First-principles data

Q: What does HSE06 give for the complex formed by nitrogen-site carbon and the hydrogen interstitial in wurtzite AlN (remark: C_N–H_i(+4) may not be converged)?
A: The transition level above valence band (+4/+1) is 0.16 eV and the transition level below conduction band (+4/+1) is 5.44 eV.

Q: What does r2SCAN+U give for Sr$_{2}$FeF$_{7}$ (space group P2$_{1}$/c, monoclinic)?
A: The largest spin moment within a sphere is 4.10 μB and the best other order less best altermagnet is -0.2 meV per magnetic atom.

Q: What does vdW-DF-cx give for Sc6Al2O (space group Fm-3m) (remark: doubtful: it includes the strain energy of another functional's geometry)?
A: The formation energy is -0.97 eV/atom.

Task: estimate the HSE06 result for LiAlSe2 (space group Pna2_1, No. 33).
Answer: electronic permittivity 4.50, refractive index 2.12, birefringence 0.039, reflectance below the gap 0.129 and electronic polarisability 12.0 Å³ per formula unit

Q: What does rev-vdW-DF2 give for TaSn$_{2}$Se$_{4}$Te$_{2}$ (space group P3m1, trigonal)?
A: The calculated band gap is 0.00 eV.

Q: What does r2SCAN give for MoAs (space group P$\bar{6}$m2, hexagonal) (on the lattice of MoP)?
A: The density of states within about 0.2 eV of the Fermi level is 0.369 states/eV per atom and the mean Fermi velocity is 6.353 10⁵ m/s.

Q: What does r2SCAN give for LaYRhPt (space group Amm2)?
A: The nearest neighbours (La–Rh) is 2.71 Å, the nearest neighbours (Rh–Pt) is 2.92 Å and the nearest neighbours (Y–Rh) is 2.99 Å.

Q: What does r2SCAN+rVV10 give for C20H26Cl4F2N8P4 (space group P-1)?
A: The hole mass (at 5° from [1−10]) is 4.9 m_e, the hole mass (at 11° from c) is 22 m_e and the hole mass (at 15° from [110]) is 36 m_e.